Computed values

Ru2Rh2Co (space group Immm) | PET-OMat-S (machine-learned potential) | lowest optical phonon at the zone centre (negative if imaginary): 119.3 cm⁻¹
Y<sub>5</sub>P (space group R-3m) | GGA-PBEsol | lowest optical phonon at the zone centre (negative if imaginary): 39.14 cm⁻¹
Sc<sub>2</sub>TiGaC (space group P4/mmm) | BEEF-vdW | lowest optical phonon at the zone centre (negative if imaginary): 120.6 cm⁻¹
Mg<sub>2</sub>LaHgP<sub>3</sub> (space group P6<sub>3</sub>/mmc), +2.4% uniaxial strain along [11-20] | r²SCAN | lowest optical phonon at the zone centre (negative if imaginary): 23.08 cm⁻¹
Ga2AlBN4 (space group P-42m) | GGA-PBEsol | lowest optical phonon at the zone centre (negative if imaginary): 198.9 cm⁻¹ | mean electronic relative permittivity: 5.517 | long-wavelength refractive index (mean over directions): 2.349 | birefringence (extraordinary less ordinary index): 0.033
La2Rh2Ag (space group P2/m), -2.4% biaxial strain in the (001) plane | PET-MAD-S 1.6 (machine-learned potential) | lowest optical phonon at the zone centre (negative if imaginary): 57.06 cm⁻¹
ordered Zr<sub>0.5</sub>Ti<sub>0.5</sub>VN (space group Pm) | GGA-PBEsol | lowest optical phonon at the zone centre (negative if imaginary): 149.0 cm⁻¹ | electron-phonon coupling constant λ: 0.379 | electrons' mean free path at 300 K: 3.297 nm
C49 hafnium digermanide | HSE | lowest optical phonon at the zone centre (negative if imaginary): 80.13 cm⁻¹
CdHgZn2S4 (space group Cm) | MACE-MPA-0+D3(BJ) (machine-learned potential) | lowest optical phonon at the zone centre (negative if imaginary): 26.72 cm⁻¹
Rb2LaBiS4 (space group P2/m) | r2SCAN+D4 | lowest optical phonon at the zone centre (negative if imaginary): 12.84 cm⁻¹ | mean electronic relative permittivity: 5.401 | long-wavelength refractive index (mean over directions): 2.324
CsLuTe<sub>2</sub> (space group R-3m) | GGA-PBEsol | lowest optical phonon at the zone centre (negative if imaginary): 51.14 cm⁻¹ | mean electronic relative permittivity: 7.048 | long-wavelength refractive index (mean over directions): 2.655 | birefringence (extraordinary less ordinary index): -0.337
MgSc2Zr (space group P4mm) | PET-MAD-S 1.6 (machine-learned potential) | lowest optical phonon at the zone centre (negative if imaginary): 114.6 cm⁻¹
GdIr<sub>2</sub>Ga<sub>2</sub> (space group I4/mmm) | GGA-PBEsol | lowest optical phonon at the zone centre (negative if imaginary): 75.86 cm⁻¹
Li<sub>2</sub>CdSnS<sub>4</sub> (space group I-42m) | r²SCAN | lowest optical phonon at the zone centre (negative if imaginary): 72.52 cm⁻¹ | mean electronic relative permittivity: 4.689 | long-wavelength refractive index (mean over directions): 2.166 | birefringence (extraordinary less ordinary index): -0.088
W<sub>2</sub>SiP (space group P4mm) | SOGGA11 | lowest optical phonon at the zone centre (negative if imaginary): 135.7 cm⁻¹
Y<sub>4</sub>S (space group R-3m) | MACE-MPA-0 (machine-learned potential) | lowest optical phonon at the zone centre (negative if imaginary): 43.58 cm⁻¹
BaSr2NiO4 (space group C2/c), at 7.5 GPa | GGA-PBEsol | lowest optical phonon at the zone centre (negative if imaginary): 83.57 cm⁻¹
SiTeS4 (space group P2/m) | r2SCAN+D3(BJ) | lowest optical phonon at the zone centre (negative if imaginary): 112.9 cm⁻¹
ZnNi<sub>2</sub>Ga (space group P4/mmm) | SevenNet-l3i5 (machine-learned potential) (remark: doubtful: it relaxed to a cell whose proportions differ from the given one's by over 8%) | lowest optical phonon at the zone centre (negative if imaginary): 111.2 cm⁻¹
brookite TiO2 (space group Pbca) | CHGNet 0.3.0 (machine-learned potential) | lowest optical phonon at the zone centre (negative if imaginary): 83.30 cm⁻¹
ordered In<sub>0.25</sub>Ga<sub>0.5</sub>Al<sub>0.25</sub>As (space group Cm) | r²SCAN | lowest optical phonon at the zone centre (negative if imaginary): 54.48 cm⁻¹
titanium nitride, -2% biaxial strain in the (111) plane | GFN1-xTB (tight binding) | lowest optical phonon at the zone centre (negative if imaginary): 304.3 cm⁻¹
indium(I) sulfide (space group Cmcm), -4.5% biaxial strain in the (001) plane | HSE12s | lowest optical phonon at the zone centre (negative if imaginary): -67.64 cm⁻¹
Ba<sub>2</sub>AuIn<sub>3</sub> (space group Cm), at 4 GPa | GGA-PBEsol | lowest optical phonon at the zone centre (negative if imaginary): 53.38 cm⁻¹
Mg4AuTl (space group I422) | PET-OMat-S (machine-learned potential) | lowest optical phonon at the zone centre (negative if imaginary): 50.36 cm⁻¹
Hf2TiSe3Te3 (space group P3m1) | r2SCAN+D3(BJ) | lowest optical phonon at the zone centre (negative if imaginary): 17.71 cm⁻¹
ordered Ge<sub>0.8</sub>Sn<sub>0.2</sub>S<sub>0.2</sub>Se<sub>0.8</sub> (space group R3m), +2.25% uniaxial strain along [1-100] | PET-MAD-S 1.6 (machine-learned potential) | lowest optical phonon at the zone centre (negative if imaginary): 37.01 cm⁻¹
Y2Ir2In (space group Immm), +3% biaxial strain in the (100) plane | PET-OMAD-S (machine-learned potential) | lowest optical phonon at the zone centre (negative if imaginary): 84.13 cm⁻¹
Na<sub>2</sub>Li<sub>2</sub>CaP<sub>2</sub> (space group R-3m) | HSE | lowest optical phonon at the zone centre (negative if imaginary): 132.5 cm⁻¹
MgAgCu<sub>2</sub> (space group P4/mmm) | PET-OMat-S (machine-learned potential) | lowest optical phonon at the zone centre (negative if imaginary): 109.3 cm⁻¹
Ti3NbMoAl (space group I4/mmm) | GGA-PBEsol | lowest optical phonon at the zone centre (negative if imaginary): 89.03 cm⁻¹
Rb<sub>2</sub>AuCuTe<sub>2</sub> (space group P-6m2) | MACE-MPA-0 (machine-learned potential) | lowest optical phonon at the zone centre (negative if imaginary): 30.34 cm⁻¹